Calculations on monoclinic CaY₂ZrN₄ (calcium yttrium zirconium nitride) (P2/m) with r2SCAN meta-GGA yield a lightness (L*) of 59, an a* coordinate in CIELAB color space of 1, a CIELAB b* (+ yellow, − blue) of 2 and a CIELAB chroma of 2.
With DFT (PBEsol), we obtain for LiCu2VS3Se (Cm) (remark: doubtful) an average high-frequency dielectric constant of 5.989 and a n_avg (long-wavelength limit, mean over directions) of 2.447.
Calculations on electron carriers in rhombohedral ZnAl₁₀O₁₆ (zinc aluminum oxide) (R3m) with r2SCAN + spin-orbit coupling yield a S at carrier concentration 1e+18 cm⁻³ and T = 600 K of -468 uV/K, a S at carrier concentration 1e+19 cm⁻³ and T = 600 K of -274 uV/K and a S at carrier concentration 1e+20 cm⁻³ and T = 600 K of -107 uV/K.
Calculations on SrAuP (P213) with r2SCAN+D4 yield a cell volume per atom of 23.9 A^3/atom.
Calculations on rhombohedral Li-Cu-Al compound Li₂CuAl₂ (R3̄m) with r2SCAN meta-GGA yield a cell volume per atom of 13.7 A^3/atom.
With DFT (PBEsol), we obtain for trigonal BaSi₂ a lowest optical phonon frequency at Γ (imaginary shown as negative) of 144.3 cm^-1, a phonon resistivity ρ_ph perpendicular to c at room temperature of 22.77 μΩ-cm, a phonon contribution to the c-axis resistivity at room temperature of 41.90 μΩ-cm, a λ_e-ph of 0.423 and an electron MFP at room temperature of 7.771 nm.
Calculations on monoclinic Y₂ON (C2/c) with r2SCAN meta-GGA yield a reflectance trough wavelength of 420 nm and a R at the reflectance dip of 1 %.
Calculations on SnTaSe2 (C2) with r2SCAN meta-GGA yield a D(E_F) with spin-orbit interaction of 0.35 per eV per atom.
With r2SCAN+rVV10 with HSE06 band edges, we obtain for CdS (0001)A [P6₃mc] on Na₂Se (111) [Fm3̄m] a valence-band edge of CdS above that of Na₂Se of 0.278 eV and a conduction-band edge of CdS above that of Na₂Se of -0.478 eV.
Calculations on monoclinic C₄HClN₂S₂ (P2₁/c) with HSE06 hybrid DFT yield a theoretical smallest direct band-gap energy E_g,dir of 2.34 eV and a theoretical E_g (with SOC) of 2.34 eV.
With r2SCAN+rVV10, we obtain for orthorhombic BaAu₂SiSe₄ (C222₁) a K_0 of 36 GPa.
With GW (G0W0 from r2SCAN), we obtain for rhombohedral MgCN₂ (R3̄m) (uniaxially strained by +0.5% along [0001]) a theoretical direct band gap of 6.767 eV.
Calculations on tetragonal LaY₃Co₈P₈ (lanthanum yttrium cobalt phosphide) (P4/mmm) with r2SCAN meta-GGA yield an electronic density of states at the Fermi level N(E_F) of 0.36 per eV per atom.
With r2SCAN meta-GGA, we obtain for orthorhombic VGe₂ (vanadium germanide) (Fddd) a second-order elastic constant C44 of 43.3 GPa, a second-order elastic constant C55 of 71.4 GPa and a second-order elastic constant C66 of 73.8 GPa.
With r2SCAN+rVV10, we obtain for I-42d CuAlTe2(110) on Fm-3m AgBr(100) a W_sep of 0.54 J/m2, a shortest distance across the interface of 2.39 angstrom and an interface dipole barrier of 0.45 eV.
Calculations on orthorhombic Al₅N₃O₃ (Pmm2) with r2SCAN meta-GGA yield a static dielectric constant ε_0 of 6.7.